compound & symmetry & functional & reflectance (450 nm) [%] & reflectance (550 nm) [%] & reflectance (633 nm) [%] & reflectance (650 nm) [%] \\
\hline
BaSn$_{2}$Zn & #63 & DFT-r2SCAN & 48 & 49 & 49 & 50 \\
Ca$_{7}$Mg & #139 & DFT-r2SCAN & 68 & 77 & 79 & 79 \\
AuSiTi & #62 & DFT-r2SCAN & 48 & 48 & 51 & 52 \\
BaP$_{3}$Pd$_{3}$Sr & #71 & DFT-r2SCAN & 36 & 35 & 38 & 40 \\
Ga$_{3}$Rh$_{2}$Ti$_{3}$ & #189 & DFT-r2SCAN & 51 & 53 & 61 & 61 \\
Al$_{9}$MgNi$_{2}$ & #141 & DFT-r2SCAN & 68 & 73 & 73 & 72 \\
Al$_{11}$CaRh & #12 & DFT-r2SCAN & 73 & 72 & 74 & 74 \\
Au$_{4}$Ho & #87 & DFT-r2SCAN & 55 & 58 & 60 & 61 \\